Crystal & Space group & Theory & Result \\
\hline
PdRhSe2I2 & C2/m & r2SCAN+rVV10 & cell volume V (24 atoms) 647.0 Å³; volume per atom 26.96 Å³ \\
rhombohedral tetratin triphosphide (Sn4P3) & R-3m & r²SCAN & unit cell volume (hexagonal axes, 21 atoms) 489.7 Å³ \\
tetragonal CuMg3O4 & P4122 & r2SCAN+U+rVV10 & conventional cell volume 297.9 Å³; number of formula units Z 4 \\
tetragonal Bi2OS2 & P4/nmm & rev-vdW-DF2 & conventional cell volume (10 atoms) 219.7 Å³; volume per atom 21.97 Å³ \\